Calculated properties

With DFT (PBEsol), we obtain for Cd5 Hg1 Se6 (space group P31m) (remark: doubtful) a κ$_{ph}$(300 K) perpendicular to the c axis of 2.324 W/mK and a κ$_{l}$,avg (300 K, no isotope scattering) of 2.470 W/mK.